Calculated properties

BaSr₅Mg₆ [Cmmm, no. 65]
functional: r2SCAN
reflectance at 450 nm: 58 %
reflectance at 550 nm: 60 %
reflectance at 633 nm: 51 %
reflectance at 650 nm: 51 %

TiV2Ir9 [P4/mmm]
functional: r2SCAN
reflectance at 450 nm: 69 %
reflectance at 550 nm: 66 %
reflectance at 633 nm: 66 %
reflectance at 650 nm: 66 %